When double perovskite WNiCa2O6 is calculated with r2SCAN, the volume of the conventional unit cell is 228.2 Å³ and the number of atoms in the cell is 20.
When orthorhombic SnCrAgSe4 (space group Imma) is calculated with r2SCAN, the volume of the conventional unit cell is 668.3 Å³ and the number of atoms in the cell is 28.
When rhombohedral MnPSe3 (space group R-3) is calculated with LDA, the volume of the conventional unit cell (hexagonal axes) is 630.4 Å³, the number of atoms in the cell is 30 and the volume per atom is 21.01 Å³.
We ran r²SCAN+SOC on monoclinic ZrK2F6 (space group C2/c) and found that its volume of the conventional unit cell (36 atoms) is 517.1 Å³.
We ran PET-MAD-S 1.6 (machine-learned potential) on tetragonal WK2F4Cl2 (space group P4/mmm) (remark: doubtful: it relaxed to a cell whose proportions differ from the given one's by over 8%) and found that its volume of the conventional unit cell is 187.0 Å³ and its number of atoms in the cell is 9.
When rhombohedral Al3GaN4 (space group R3m) is calculated with HSE06, the volume of the conventional unit cell (hexagonal axes, 48 atoms) is 510.7 Å³ and the volume per atom is 10.64 Å³.
When trigonal In2PAs (space group P3m1) is calculated with r2SCAN, the volume of the conventional unit cell (4 atoms) is 108.4 Å³.
We ran PBE on NaHf2VF11 (space group C2/m) and found that its volume of the conventional unit cell is 445.2 Å³ and its number of atoms in the cell is 30.
We ran r²SCAN+SOC on trigonal Sc3AsS2 (space group P-3m1) and found that its volume of the conventional unit cell is 111.7 Å³ and its number of formula units Z is 1.
We ran TM on monoclinic Al2MoW (space group Pm) and found that its volume of the conventional unit cell is 60.07 Å³ and its number of formula units Z is 1.
We ran r²SCAN+rVV10 on hexagonal CsFrTe (space group P-62m) and found that its volume of the conventional unit cell is 477.1 Å³, its number of formula units Z is 3 and its volume per atom is 53.01 Å³.
We ran r2SCAN on tetragonal V2RbS2F (space group P4/mmm) and found that its volume of the conventional unit cell is 121.0 Å³, its number of atoms in the cell is 6 and its volume per atom is 20.16 Å³.
When trigonal Zn5MgO6 (space group P31m) is calculated with r2SCAN, the volume of the conventional unit cell is 142.4 Å³ and the number of formula units Z is 1.
We ran SevenNet-0 (machine-learned potential) on tetragonal K2CP2 (space group I4/mmm) and found that its volume of the conventional unit cell (Z = 2) is 426.4 Å³ and its volume per atom is 42.64 Å³.
When tetragonal CrWTi (space group I4mm) is calculated with r2SCAN, the volume of the conventional unit cell (Z = 2) is 86.94 Å³.
We ran r²SCAN+rVV10 on Zr2S3Se (space group Pm) and found that its volume of the conventional unit cell is 140.3 Å³ and its number of formula units Z is 1.
We ran r²SCAN+U on CdNiO2 (space group Fd-3m) and found that its volume of the conventional unit cell (64 atoms) is 704.6 Å³.
We ran PBEsol on Mg5CdSe4S2 (space group Cm) and found that its volume of the conventional unit cell (24 atoms) is 605.5 Å³.
When AlTiPt6 (space group P4/mmm) is calculated with PBEsol, the volume of the conventional unit cell (8 atoms) is 117.4 Å³.
We ran PBEsol on rhombohedral Be6Ni2Fe5 (space group R-3m) and found that its volume of the conventional unit cell (hexagonal axes) is 353.0 Å³, its number of atoms in the cell is 39 and its volume per atom is 9.050 Å³.
When chalcopyrite InCuS2 (space group I-42d) is calculated with PET-MAD-S 1.6 (machine-learned potential), the volume of the conventional unit cell is 339.4 Å³, the number of atoms in the cell is 16 and the volume per atom is 21.21 Å³.
We ran PBEsol on tetragonal Pt6SiGe (space group I-42m) and found that its volume of the conventional unit cell is 236.4 Å³ and its number of formula units Z is 2.
When ZrFe4Si2 (space group P42/mnm) is calculated with PBE, the volume of the conventional unit cell (14 atoms) is 177.5 Å³.
We ran r²SCAN+rVV10 on orthorhombic C7H4BrF2NO (space group P2_12_12_1) and found that its volume of the conventional unit cell is 727.7 Å³ and its number of atoms in the cell is 64.
We ran PW91 on trigonal MoHfCO (space group P3m1) and found that its volume of the conventional unit cell is 46.15 Å³ and its number of formula units Z is 1.
When Na2PbCuBr6 (space group Fm-3m) is calculated with PBEsol, the volume of the conventional unit cell (40 atoms) is 1237 Å³ and the volume per atom is 30.92 Å³.
We ran r2SCAN on rhombohedral RhCdCl6 (space group R-3) and found that its volume of the conventional unit cell (hexagonal axes, Z = 3) is 540.9 Å³.
When In2AlP2As (space group Cm) is calculated with LDA, the volume of the conventional unit cell (12 atoms) is 289.5 Å³ and the volume per atom is 24.12 Å³.
We ran PET-OMAD-S (machine-learned potential) on Sn4Cd5PbSe2Te8 (space group Amm2) and found that its volume of the conventional unit cell (Z = 2) is 1132 Å³.
We ran PBEsol on tetragonal Al6WMo (space group P4/mmm) and found that its volume of the conventional unit cell is 119.0 Å³ and its number of formula units Z is 1.
When Ag2BiAsSe4 (space group Imma) is calculated with PET-MAD-S 1.6 (machine-learned potential), the volume of the conventional unit cell (32 atoms) is 746.0 Å³.
We ran rev-vdW-DF2 on Re3S3Se2Te (space group Cm) and found that its volume of the conventional unit cell is 359.0 Å³ and its number of atoms in the cell is 18.